Computed values

Task: estimate the r2SCAN meta-GGA result for tetragonal AuGe$_{4}$La$_{2}$Pd$_{3}$ [No. 115] (remark: metallic, and in good metals electrons carry most of the heat).
Answer: bulk over shear modulus 2.75, longitudinal sound speed 4.32 km/s, transverse sound speed 2.14 km/s, mean sound speed 2.40 km/s, Debye temperature 264 K and minimum lattice thermal conductivity 0.65 W/(m K)

Task: estimate the r2SCAN meta-GGA result for orthorhombic AlCsF$_{6}$Pd [No. 62].
Answer: largest spin moment within a sphere 1.41 μB, mean spin splitting in the top 1 eV of filled states 0.003 eV, mean spin splitting in the bottom 1 eV of empty states 0.003 eV and best other order less best altermagnet 0.2 meV per magnetic atom

Q: What does r2SCAN+U give for neutral V$_{Ba}$ in tetragonal BaMn$_{2}$Nd$_{2}$O$_{7}$ [No. 139] (Ba-rich conditions)?
A: The unrelaxed formation energy is 6.66 eV and the change of net moment without 4f moments is -2 μB.

Q: What does r2SCAN+rVV10 give for monoclinic Ba$_{2}$GeP$_{2}$ [No. 14]?
A: The mean phonon frequency (Ba) is 86 cm-1, the mean phonon frequency (Ge) is 170 cm-1 and the mean phonon frequency (P) is 216 cm-1.

Q: What does AM05 give for orthorhombic O$_{6}$Pt$_{3}$Tc [No. 65] (+1.5% (010) biaxial strain) (remark: doubtful: the result may owe much to the strain of another method's geometry)?
A: The density of states within about 0.2 eV of the Fermi level is 0.422 states/eV per atom.

Q: What does Boltzmann equation in r2SCAN give for tetragonal ordered Cd$_{0.5}$Zn$_{0.5}$Se [No. 115]?
A: The share of the lattice thermal conductivity that is tunnelling between modes at 300 K by the Boltzmann equation in r2SCAN is 1.32 %, the ratio of the best direction's lattice thermal conductivity to the worst's at 300 K by the Boltzmann equation in r2SCAN is 1.13, the lattice thermal conductivity in its worst direction at 300 K by the Boltzmann equation in r2SCAN is 6.50 W/(m K), the mean width of the phonons, as a share of their frequency, at 300 K by the Boltzmann equation in r2SCAN is 1.83 %, the mean lattice thermal conductivity at 300 K by the Boltzmann equation in r2SCAN is 7.05 W/(m K) and the mean lattice thermal conductivity in r2SCAN at 300 K in grains of 20 nm is 1.96 W/(m K).

Task: estimate the r2SCAN meta-GGA result for tetragonal Al$_{3}$BaCu [No. 107].
Answer: elastic constant (C11) 117 GPa, elastic constant (C12) 15.1 GPa, elastic constant (C13) 44.8 GPa, elastic constant (C33) 78.7 GPa, elastic constant (C44) 54.4 GPa and elastic constant (C66) 32.5 GPa

Task: estimate the HSE06 + SOC result for negative charge carriers (e⁻) in monoclinic Cd$_{2}$Mg$_{2}$SeTe$_{3}$ [No. 5].
Answer: Seebeck coefficient at 900 K (doping 1e+18 per cm³) -408 μV/K, Seebeck coefficient at 900 K (doping 1e+19 per cm³) -219 μV/K and Seebeck coefficient at 900 K (doping 1e+20 per cm³) -78 μV/K

Task: estimate the r2SCAN meta-GGA result for MgCdHg4P4 [C2/m].
Answer: volume 22.1 Å³ per atom

Q: What does r2SCAN meta-GGA give for orthorhombic Co$_{7}$Hf$_{2}$ [No. 69]?
A: The states at the Fermi level is 0.93 per eV per atom.

Experimentally, MoO3 (Pnma) has a band gap of 2.9 eV (crystalline).
Q: What does r2SCAN meta-GGA give for triclinic molybdenum trioxide [No. 2]?
A: The calculated band gap is 2.03 eV.

Q: What does r2SCAN meta-GGA give for monoclinic GeInO [No. 15]?
A: The density is 5.57 g/cm³, the energy above competing phases is 19 meV/atom and the cohesive energy is 4.05 eV/atom.